Nb in Im-3m by HISS -> density of states N(E) averaged over approximately EF ± 0.2 eV 1.215 states/eV per atom, mean Fermi velocity ⟨vF⟩ 6.738 10⁵ m/s, Hill-averaged Young's modulus 68.89 GPa, C11 265.1 GPa, C12 151.5 GPa, C44 12.21 GPa; vs observed: Young's modulus = 103 GPa (wire), C11 = 247 GPa (single crystal, 300 K), C12 = 134 GPa (single crystal, 298 K, adiabatic), C44 = 28.7 GPa (single crystal, 300 K)
BaMoF6 in R-3, no. 148 by LDA+SOC -> density of states N(E) averaged over approximately EF ± 0.2 eV 0.936 states/eV per atom, maximum site-projected spin moment 1.648 Bohr magnetons, maximum absolute site-resolved orbital moment m_orb 0.338 Bohr magnetons
Sc4CoCu3 in P4/mmm, no. 123, (001) biaxial strain, ε = -3.6% by r2SCAN -> density of states N(E) averaged over approximately EF ± 0.2 eV 0.633 states/eV per atom, spin polarisation near the Fermi level -0.08 %, μ_orb of the most magnetic element 0.030 Bohr magnetons, mean in-plane normal stress in the tension-positive convention -4.872 GPa
Fe4PtNi in Cmmm, no. 65, (001) biaxial strain, ε = -0.8% by PBEsol -> density of states N(E) averaged over approximately EF ± 0.2 eV 0.940 states/eV per atom, spin polarisation near the Fermi level -21.51 %, maximum site-projected spin moment 2.569 Bohr magnetons, elastic strain energy 0.761 meV per atom, mean in-plane normal stress in the tension-positive convention -1.074 GPa
MgHfPtZn in F-43m, -1.5% biaxial strain in the (001) plane by TM -> density of states N(E) averaged over approximately EF ± 0.2 eV 0.426 states/eV per atom, mean Fermi velocity ⟨vF⟩ 4.166 10⁵ m/s, elastic strain energy 2.279 meV per atom, mean in-plane normal stress in the tension-positive convention -1.427 GPa
KNbS3 in Pm-3m, no. 221 by HSE06 -> density of states N(E) averaged over approximately EF ± 0.2 eV 0.235 states/eV per atom
LaCoPdP2, (110) film, thickness ≈ 8 Å, indexed as {100} in the underlying tetragonal cell by LDA -> density of states N(E) averaged over approximately EF ± 0.2 eV 0.652 states/eV per atom
LaNi4Si in Cmmm by LDA -> density of states N(E) averaged over approximately EF ± 0.2 eV 0.601 states/eV per atom